Computed values

r2SCAN+rVV10, for the best-conducting or the mean polarisation predicts that Ge5Li12Mg4Pd5Te3 (space group R3m) has a lowest plasmon energy for the most conductive or the average polarisation of 1.98 eV.

PBEsol, for the best-conducting or the mean polarisation gives C5Rh3Sr4 (space group C2/m) (wavelength: 555, thickness: 200) (remark: above a zero of ε1 at 1.51 eV that is too damped to count) a lowest plasmon energy for the most conductive or the average polarisation of 10.84 eV.

r2SCAN, for the best-conducting or the mean polarisation predicts that Ti7N8 (space group Fm-3m) has a lowest plasmon energy for the most conductive or the average polarisation of 1.65 eV.

r2SCAN, for the best-conducting or the mean polarisation gives Al8Fe3 (space group C2/c) (remark: above a zero of ε1 at 0.60 eV that is too damped to count) a lowest plasmon energy for the most conductive or the average polarisation of 18.51 eV.

r2SCAN+rVV10, for the best-conducting or the mean polarisation predicts that S2Sc4Te (space group Cmcm) (remark: above a zero of ε1 at 2.59 eV that is too damped to count) has a lowest plasmon energy for the most conductive or the average polarisation of 18.00 eV.

r2SCAN, for the best-conducting or the mean polarisation predicts that CaMg4Ir (space group Pmma) has a lowest plasmon energy for the most conductive or the average polarisation of 10.24 eV.

r2SCAN, for the best-conducting or the mean polarisation predicts that V2C (vanadium hemicarbide) (space group P-31m) (remark: above a zero of ε1 at 1.13 eV that is too damped to count) has a lowest plasmon energy for the most conductive or the average polarisation of 10.99 eV.

r2SCAN, for the best-conducting or the mean polarisation gives Nb2CrB2 (space group P4/mbm) (remark: above a zero of ε1 at 0.41 eV that is too damped to count) a lowest plasmon energy for the most conductive or the average polarisation of 22.63 eV.